{"formula": "Sr2PbTiO6", "sg": "P4/mmm", "xc": "PBEsol", "unit cell volume [Å³]": 134.9, "number of atoms in the cell": 10}
{"formula": "Pb₂Zn₃S₄Se", "sg": "No. 160", "xc": "PBEsol", "unit cell volume (hexagonal axes) [Å³]": 738.1, "number of formula units Z": 3}
{"formula": "Ti4V2Zn3C3", "sg": "C2/c", "xc": "r2SCAN", "cell volume (48 atoms) [Å³]": 622.6}
{"formula": "Sr₄TeSeH₄", "sg": "No. 10", "xc": "r2SCAN", "unit cell volume [Å³]": 216.0, "number of atoms in the cell": 10, "volume per atom [Å³]": 21.60}
{"formula": "BeB₂O₃F₂", "sg": "No. 146", "xc": "r2SCAN", "unit cell volume (hexagonal axes, 24 atoms) [Å³]": 198.5}
{"formula": "Sn₂PbSi", "sg": "No. 25", "xc": "MACE-MPA-0 (machine-learned potential)", "unit-cell volume [Å³]": 130.6, "number of formula units Z": 1}
{"formula": "Ge₃H", "sg": "No. 166", "xc": "r2SCAN+rVV10", "unit cell volume (hexagonal axes) [Å³]": 465.8, "number of formula units Z": 6}
{"formula": "AuIn3Te5", "sg": "P1", "xc": "r2SCAN+rVV10", "unit cell volume [Å³]": 306.8, "number of atoms in the cell": 9}